Computed values

r2SCAN meta-GGA predicts that Y5NiS4 (space group I4/m) has a unit cell volume (20 atoms) of 429.6 Å³.
r2SCAN meta-GGA predicts that RuPtGaAl (space group F-43m) has a unit cell volume (16 atoms) of 219.9 Å³.
DFT-LDA gives GaPS2TeSe (space group P1) a cell volume (6 atoms) of 144.8 Å³ and a volume per atom of 24.14 Å³.
r2SCAN meta-GGA predicts that HfOsSi (space group Ima2) has a volume of the conventional unit cell (36 atoms) of 559.8 Å³ and a volume per atom of 15.55 Å³.
DFT (PBE) gives TmAuSi (space group P63/mmc) a unit cell volume (6 atoms) of 121.0 Å³.
r2SCAN meta-GGA predicts that Mg5PbSSe5 (space group R3) has a unit cell volume (hexagonal axes, Z = 3) of 980.6 Å³.
DFT (PBEsol) gives Rb3Nb2AsSe11 (space group Cc) a volume of the conventional unit cell (68 atoms) of 1960 Å³.
DFT-LDA predicts that ordered LiAlS0.5Se1.5 (space group C2) has a volume of the unit cell of 341.8 Å³ and a number of atoms in the cell of 16.
r2SCAN-L gives Ca3SnPb2Te6 (space group C2/m) a cell volume (24 atoms) of 799.4 Å³.
r2SCAN meta-GGA gives Ca8Rh2Pd (space group Cm) a cell volume (Z = 2) of 652.7 Å³ and a volume per atom of 29.67 Å³.
r2SCAN meta-GGA gives Ti2BiO (space group Cmcm) a cell volume of 311.0 Å³ and a number of formula units Z of 4.
PBE+D3 predicts that orthorhombic zinc germanium nitride has a volume of the conventional unit cell (Z = 4) of 183.5 Å³ and a volume per atom of 11.47 Å³.